YHfRu2 (P4/mmm) / r²SCAN / Im ε<sub>inter</sub> at ħω = 3 eV: 12 / Im ε<sub>inter</sub> at ħω = 5 eV: 12